Ga3AlN3P [P3m1] | LDA | unit cell volume 102.4 Å³ | number of formula units Z 1
Mg-Pd-Pt compound MgPd$_{4}$Pt$_{3}$ [#12] | r²SCAN | unit cell volume 242.2 Å³ | number of formula units Z 2 | volume per atom 15.14 Å³
cubic LiNbO$_{3}$ | PBE | unit cell volume 61.78 Å³ | number of atoms in the cell 5
In$_{5}$NPSb$_{3}$ [#8] | r²SCAN | unit cell volume (Z = 2) 566.4 Å³